Formula & Space group & Theory & Reflectance at 450 nm [%] & Reflectance at 550 nm [%] & Reflectance at 633 nm [%] & Reflectance at 650 nm [%] \\
\hline
BiSnTi & No. 70 & DFT (r2SCAN) & 56 & 57 & 58 & 58 \\
Ti6GeSi2 & No. 189 & DFT (r2SCAN) & 46 & 44 & 59 & 61 \\
NbFe4P2 & P42/mnm & DFT (r2SCAN) & 52 & 55 & 54 & 54 \\
Sc4Ru2ZnSn & R-3m & DFT (r2SCAN) & 45 & 44 & 42 & 41 \\
Al4NiLaGe2 & No. 166 & DFT (r2SCAN) & 47 & 50 & 50 & 49 \\
PtNb2Te6 & No. 12 & r2SCAN+rVV10 & 41 & 41 & 42 & 42 \\
CaNiIn6 & P4/mmm & DFT (r2SCAN) & 69 & 67 & 63 & 62 \\
WZr2B6 & No. 191 & DFT (r2SCAN) & 41 & 51 & 56 & 58 \\
GaAu4Sr2Si3 & No. 115 & DFT (r2SCAN) & 50 & 54 & 54 & 57 \\
Y2CuZn & P4/mmm & DFT (r2SCAN) & 40 & 44 & 48 & 48 \\
Rh2CuSi & P4/mmm & DFT (r2SCAN) & 52 & 52 & 53 & 53 \\
MnMgCu2S4 & No. 121 & DFT (r2SCAN) & 22 & 11 & 5 & 4 \\